Computed values

compound & symmetry & theory & CIELAB lightness & color coordinate a* & b* (CIELAB color) & C* (CIELAB color) \\
\hline
Zr4InC2Te & P-6m2 & r²SCAN & 74 & -2 & 10 & 10 \\
Ba$_{2}$AuAl$_{7}$ & #99 & r²SCAN & 81 & -1 & 1 & 1 \\
Sc2PdGa2 & C2/m & r²SCAN & 76 & 1 & 8 & 8 \\
TaNb4Cu4Si4 & I4/m & r²SCAN & 76 & 1 & 3 & 3 \\
SrLaAu & #63 & r²SCAN & 84 & -2 & 10 & 11 \\
YCo2Ga & R-3m & r²SCAN & 79 & 1 & 8 & 8 \\
LaZn$_{2}$As$_{2}$ & #164 & r²SCAN & 70 & 0.00 & -3 & 3 \\
TiCuGaSi & #129 & r²SCAN & 75 & 0.00 & -3 & 3 \\